Calculated properties

PdGa6(350) in Cmcm, no. 63
functional: r2SCAN
surface formation energy: 0.63 J m-2

LiCdInSe3 in Cm, +3% biaxial strain in the (010) plane, other dimensions held
functional: HSE06
average nearest-neighbour interatomic distance: 2.609 Å
smallest first-neighbour distance of cadmium: 2.655 Å
maximum first-shell Cd–neighbour separation r_max: 2.757 Å

BiAsSe3 in R3m, no. 160
functional: r2SCAN with spin–orbit coupling
remark: The undoped crystal's own electrons and holes change the coefficient by 10 μV/K or more up to 10¹⁹ per cm³ at 600 K and up to 10²⁰ at 900 K, and the second set's often at heavier doping and lower temperature too. Those values, of which some even have their sign reversed, hang on the gap, and on giving electrons and holes the same relaxation time. r2SCAN usually makes a gap too narrow. HSE06 gives these bands a gap of 0.46 eV
intrinsic Seebeck coefficient at 600 K: -49 μV/K
intrinsic Seebeck coefficient at 900 K: -44 μV/K

Co2Ni9 in Cmcm, (010) surface
functional: r2SCAN
remark: on (010), next to Co
energy barrier for dissociating gaseous H2O on the surface (r²SCAN): 0.33 eV
r²SCAN barrier height ΔE‡ for dissociating adsorbed H2O: 0.81 eV
DFT-r2SCAN transition-state energy for bond cleavage in H2O: 0.33 eV
E_ads(dissociated H2O, adjacent fragments, r2SCAN): -0.73 eV

Cu2CdSnTe2Se2(010) in Fmm2, no. 42, CdSnSe2 termination above Cu2Te2
functional: r2SCAN+rVV10
vacuum work function: 5.10 eV

NbSe2Cl2, freestanding sheet, -2% in-plane uniaxial strain perpendicular to the shortest lattice vector
functional: HSE12
CBM effective mass: 1.15 m_e

MgInAlF6 in P312, no. 149
functional: r2SCAN
pressure derivative of the band gap: -69.2 meV/GPa
calculated ∂Eg/∂(ln V): 2.90 eV
calculated change in the smallest direct energy gap per unit volumetric strain: 2.65 eV
bulk modulus (K): 41.9 GPa

BaGa2Se2S2 in Cccm
functional: r2SCAN+rVV10
E above hull: 11 meV/atom
cohesive energy of the solid: 4.17 eV/atom
density: 4.37 g/cm³

BiMnGeO5 in C2/c
functional: r2SCAN+U shifted to the HSE06 gap
absorption threshold for vertical transitions at α = 1 μm⁻¹: 3.30 eV
calculated absorption onset relative to the band gap: 0.24 eV
absorption threshold for vertical transitions at α = 10 μm⁻¹: 3.95 eV
α_dir(589 nm): 0.00 per μm
ideal solar conversion efficiency of a 0.5 micron thick PV cell without phonon-assisted absorption: 2.4 %

saltonseaite (K3NaMnCl6) in R-3c, no. 167
functional: r2SCAN+U+rVV10
electric field gradient Vzz at Cl: 4.28 ×10²¹ V/m²
EFG asymmetry parameter η at the Cl site: 0.25
Cl quadrupolar coupling magnitude: 8.45 MHz
position of the highest-frequency peak in the chlorine NQR spectrum: 4.27 MHz

SrCaAg2Bi2 in P3m1, no. 156
functional: r2SCAN+rVV10
E above hull: 3 meV/atom
cohesive energy of the solid: 3.28 eV/atom
density: 7.67 g/cm³
formation enthalpy with spin-orbit coupling: -0.656 eV/atom

Ca2YSc in P4mm, no. 99
functional: r2SCAN
on-site magnetic moment m_Y: 0.21 μB
on-site magnetic moment m_Sc: 0.24 μB

BeAu2SnS4 in I-4, no. 82, in the unit cell of BeAg2SnS4
functional: HSE06
calculated Eg: 0.93 eV

Ba2As6O11 in P1, no. 1, p-type carriers
functional: HSE06 with spin–orbit coupling
thermoelectric power at 300 K and a carrier density of 1e+18 cm⁻³: 671 μV/K
thermoelectric power at 300 K and a carrier density of 1e+19 cm⁻³: 473 μV/K
thermoelectric power at 300 K and a carrier density of 1e+20 cm⁻³: 277 μV/K
thermoelectric power at 300 K and a carrier density of 1e+21 cm⁻³: 92 μV/K

α-Al2O3 in R-3c, Si on Al's site next to Ti on Al's site
functional: r2SCAN
lowest calculated energy vs. the NN pair (charge +2, separation 3.85 Å): 0.01 eV

CuBr2 in C2/m
functional: HSE06
calculated smallest valence-to-conduction band separation at the same k-point: 2.20 eV

C15H16INO3 in P2_1, no. 4
functional: r2SCAN+rVV10
cell volume per atom: 9.9 A^3/atom

Zr16SnSi7 in I422
functional: r2SCAN
compression modulus: 128 GPa

Ba4Hf3O10 in I4/mmm, no. 139, p-type carriers
functional: r2SCAN with spin–orbit coupling
peak relaxation-time-normalized power factor at 600 K: 36 ×10¹⁰ W/(m K² s)
peak relaxation-time-normalized power factor at 900 K: 41 ×10¹⁰ W/(m K² s)

MnSc2ZrS6 in R3, no. 146
functional: r2SCAN
largest on-site spin moment (sphere-integrated): 4.29 μB

Ti5Co2AuC5 in Pmma, no. 51, double counting: fixed, bands: pbesol, kelvin: 600
functional: PBEsol+DMFT at 600 K with a fixed double counting
magnetic-ion PDOS normalized to the total DOS at the poorer DMFT gap edge (0 when the gap is absent or determined by a wide band): 0.00 %

BaAuSn(100) in Imm2, no. 44, 4.9 Å thick
functional: r2SCAN+SOC
surface electron affinity (EA): 2.66 eV

Mg2ZnSeS2 in Cmc2_1, no. 36, N incorporated on the S sublattice
functional: r2SCAN with HSE06 band edges
zero-phonon line for electron capture in charge state 0: 2.75 eV
lattice reorganization energy λ (e⁻ capture, initial q = 0): 0.55 eV
mean phonon energy Eph for capture of an electron by the 0 charge state: 40 meV
HR factor S, lower limit (e⁻ capture, charge state 0): 13.8
classical electron capture barrier for charge state 0: 2.18 eV
peak emission energy Eem for electron capture at charge 0 (if radiative): 2.20 eV

Sr2ZnN2 in I4/mmm, no. 139, Mn incorporated on the Zn sublattice
functional: r2SCAN with HSE06 band edges
zero-phonon line for electron capture in charge state +1: 1.03 eV

Ag2CdSiSe2S2 in C2, no. 5, Sr incorporated on the Ag sublattice
functional: r2SCAN with HSE06 band edges
(+1/0) defect level above the top of the valence band: 1.69 eV
(+1/0) defect level below the bottom of the conduction band: 0.03 eV

In2S in R-3m
functional: r2SCAN+rVV10
G: 14.9 GPa
Young's modulus (Y): 39.9 GPa
Poisson's ratio (μ): 0.34
density: 5.89 g/cm³
bulk modulus (K): 40.8 GPa
universal elastic anisotropy (AU): 1.5
experiment: In2S (phase not stated): density 5.87 g/cm³

Ti3AlN in Pm-3m, (100) surface
functional: r2SCAN
surface formation energy: 1.80 J m-2

Zn2Sn2AsP3 in C2, no. 5, O incorporated on the As sublattice, in the growth environment that most promotes this defect
functional: r2SCAN with HSE06 band edges
formation energy (charge +1, Fermi level at VBM): 1.26 eV
formation energy (charge 0, Fermi level at VBM): 2.21 eV
formation energy (charge -1, Fermi level at VBM): 2.83 eV
formation energy (charge -2, Fermi level at VBM): 4.55 eV
formation energy (charge -3, Fermi level at VBM): 6.41 eV

TbZrSb(101) in I4/mmm, no. 139, a half-occupied layer of Zr termination above Tb
functional: r2SCAN+rVV10
direction-averaged surface stress (tensile positive): 1.1 N/m

SrAl7 in Fm-3m, no. 225
functional: r2SCAN
Al 3p electron count per atom (filled states): 2.1
EF-referenced center of mass of the occupied Al 3p partial DOS: -3.47 eV

V2B3 in Cmcm, no. 63
functional: r2SCAN
phonon contribution to the Helmholtz free energy (T = 50 K): 96 meV/atom
phonon contribution to the Helmholtz free energy (T = 100 K): 96 meV/atom
phonon contribution to the Helmholtz free energy (T = 200 K): 93 meV/atom
phonon contribution to the Helmholtz free energy (T = 298 K): 85 meV/atom
phonon contribution to the Helmholtz free energy (T = 600 K): 29 meV/atom
phonon contribution to the Helmholtz free energy (T = 1000 K): -95 meV/atom

Mg2Hg2S3Se in R3m, no. 160
functional: r2SCAN+rVV10
calculated Eg: 0.63 eV